DFT results

## In$_2$FeTeSe$_3$ (#1)
r2SCAN+rVV10 results
C45: -0.7 GPa
C46: 0.5 GPa
C56: 0.5 GPa

## Ru$_5$Nb (#65)
r²SCAN results
C11: 432 GPa
C12: 216 GPa
C13: 241 GPa
C22: 421 GPa
C23: 225 GPa
C33: 423 GPa

## CdHg$_2$Te$_2$Se (#36)
r2SCAN+rVV10 results
C11: 63.6 GPa
C12: 40.0 GPa
C13: 31.6 GPa
C22: 62.8 GPa
C23: 32.0 GPa
C33: 77.2 GPa

## TiSi2-type Al$_2$Ru
r²SCAN results
C44: 76.9 GPa
C55: 126 GPa
C66: 105 GPa

## PbBaF$_6$ (#166)
r²SCAN results
C11: 88.4 GPa
C12: 42.4 GPa
C13: 28.5 GPa
C33: 115 GPa
C44: 16.2 GPa
C14: -5.9 GPa

## Hg (#229)
r²SCAN results
C11: 21.1 GPa
C12: 17.5 GPa
C44: 4.7 GPa

## CsH (#63)
r2SCAN+rVV10 results
remark: elastically unstable
C11: 31.6 GPa
C12: -2.8 GPa
C13: 5.1 GPa
C22: 26.7 GPa
C23: 9.9 GPa
C33: 26.3 GPa

## FeW$_4$V$_5$ (#123)
r²SCAN results
C11: 380 GPa
C12: 161 GPa
C13: 145 GPa
C33: 383 GPa
C44: 66.2 GPa
C66: 63.3 GPa